First-principles data

Y3Sc4 (Immm) by DFT (r2SCAN) → plasma frequency 1.90 eV, rms Fermi velocity 1.99 ×10⁵ m/s, resistivity times mean free path 29.5 ×10⁻¹⁶ Ω m², lowest plasma frequency 1.46 eV, highest plasma frequency 2.09 eV, resistivity times mean free path along best axis 24.1 ×10⁻¹⁶ Ω m²
Sc6O5 (C2/m) by DFT (PBEsol) → energy of formation -2.80 eV per atom
La2Te (R-3m) by r2SCAN+rVV10 → bulk modulus 33 GPa
Sc3CuIn2 (P4/mmm) by DFT (r2SCAN) → states at the Fermi level 0.55 per eV per atom
BaAg2BiS4 (I-42m) by r2SCAN+rVV10 → width of hyperbolic range 0.23 eV, mean interband ε2 from 800 to 2500 nm 4.1
alpha-Hg2MoO4 (C2/c) by hybrid DFT (HSE06) → theoretical least direct gap 2.56 eV, theoretical band gap with spin-orbit coupling 2.46 eV
CsAlS2 (C2/c) by DFT (r2SCAN) → theoretical least direct gap 3.67 eV
Zr2Au6Al (C2/m) by DFT (r2SCAN) → resistivity times mean free path along worst axis 31.4 ×10⁻¹⁶ Ω m²
Hf2VGa2 (P4/mbm) by DFT (r2SCAN) → field gradient Vzz (Hf) -9.61 ×10²¹ V/m², field gradient's asymmetry (Hf) 0.60, quadrupole coupling size (Hf) 783 MHz, highest NQR line (Hf) 162 MHz, field gradient Vzz (V) 2.78 ×10²¹ V/m², field gradient's asymmetry (V) 0.00
BaYCrO4 (Pnma) by hybrid DFT (HSE06) → theoretical least direct gap 3.11 eV
RuP4 (C2221) by DFT (PBEsol) → mean electron mass 0.33 electron masses
AgZnInSe3 (Cm) by r2SCAN+rVV10 and r2SCAN → elastic constant (C46) -5.5 GPa
half-Heusler lithium zinc antimonide, T/K = 300 by DFT (r2SCAN) → median free path (heat carriers) 27 nm, median speed (heat carriers) 2.1 km/s, median lifetime (heat carriers) 12 ps
Sr2SnGe2 (Cmmm) by DFT (r2SCAN) → electrons per atom (filled shells, Sn 5s) 1.7, band centre from the Fermi level (filled shells, Sn 5s) -6.83 eV, electrons per atom (filled shells, Sn 5p) 3.2, band centre from the Fermi level (filled shells, Sn 5p) -1.82 eV, electrons per atom (filled shells, Ge 4s) 1.5, band centre from the Fermi level (filled shells, Ge 4s) -8.57 eV
R-3m Sr2NBr(0001)/Fd-3m Ge(100) heterojunction, lattice match 2 by r2SCAN+rVV10 with HSE06 band edges → valence offset (film less substrate) -1.50 eV, conduction offset (film less substrate) 0.712 eV
Sr2PtTeO6 (C2/m) by DFT (r2SCAN) → elastic constant (C11) 176 GPa, elastic constant (C12) 65.9 GPa, elastic constant (C13) 64.7 GPa, elastic constant (C22) 234 GPa, elastic constant (C23) 138 GPa, elastic constant (C33) 263 GPa
dicopper oxide (Pn-3m) by DFT (r2SCAN) → mean longitudinal polar phonon 56 meV
K2NaPaSe4 (P2/m) by r2SCAN+rVV10 → theoretical band gap 1.46 eV
nickel, vacancy-mediated Mo diffusion on the Ni sublattice by DFT (r2SCAN) → migration barrier (in all three dimensions) 1.17 eV, top of the highest hop in which the guest moves 1.17 eV, activation energy of diffusion 2.63 eV, vacancy formation energy 1.52 eV, solute-vacancy binding energy (positive if they attract) 0.06 eV [experimental value: Ni (Fm-3m): activation energy of diffusion 2.98 eV (for Mo)]
bixbyite In2O3 (Ia-3), interstitial Cl, in the growth that favours it most by r2SCAN with HSE06 band edges (remark: further charges may be stable) → formation energy with Fermi level in mid gap 4.62 eV
B2NP (P-4m2) by PBEsol on HSE06 bands+SOC (remark: doubtful: the k-mesh, or the interpolation on it, may be too coarse) → electron mobility at 300 K (mean over directions) 378.3 cm²/(V s), electron mobility at 300 K (in the basal plane) 528.1 cm²/(V s), electron mobility at 300 K (along c) 78.77 cm²/(V s), electron mobility at 300 K (in the strained plane, on average) 303.4 cm²/(V s), electron mobility at 300 K (normal to the strained plane) 528.1 cm²/(V s), hole mobility at 300 K (mean over directions) 248.3 cm²/(V s)
Ru2B3 (P63/mmc), dilute Al solute by DFT (r2SCAN) (remark: it replaces B) → heat of solution at saturation 2.32 eV, change of volume 9.1 Å³ per solute atom
Se in place of Si at the interface of NiSi2(110) on Si(110), 1.59×10¹⁴ per cm² by DFT (r2SCAN) (remark: an idealized interface; this method failed its lab check) → energy relative to the main interface site (in place of Si, in the interior of Si) 1.18 eV, energy relative to the main interface site (in place of Si, in the fifth atomic layer of Si) 1.12 eV, energy relative to the main interface site (in place of Si, in the third atomic layer of Si) 0.96 eV, energy relative to the main interface site (in place of Si, in the second atomic layer of Si) 0.22 eV, energy relative to the main interface site (in place of Si, in the first atomic layer of Si) 0.00 eV, energy relative to the main interface site (in place of Si, in the first atomic layer of NiSi2) 0.21 eV
KBaVO4 (Pnma) by r2SCAN+SOC → valence spin splitting 0.00 meV, valence spin splitting coefficient α 0.00 eV Å, conduction spin splitting 0.00 meV, conduction spin splitting coefficient α 0.00 eV Å